Calculated properties

[r2SCAN] Ca2Cu3ZnAs4 (P-4m2): bare Drude plasma energy = 4.62 eV, lowest bare plasma energy over all polarisations = 0.73 eV, ħω of the lowest plasmon = 15.00 eV, total solar absorptance of an opaque surface = 51 %, T_lum (film thickness 10 nm) = 30 %, width of the photon-energy range with hyperbolic dispersion = 1.03 eV